ordered MgSn0.5Ge0.5P2 (I-4, #82); DFT (r2SCAN); temperature coefficient of the conduction band edge at 300 K (fixed lattice): -0.29 meV/K; conduction band edge shift due to zero-point motion in a fixed cell: -60 meV; conduction band edge shift at 300 K (fixed lattice): -115 meV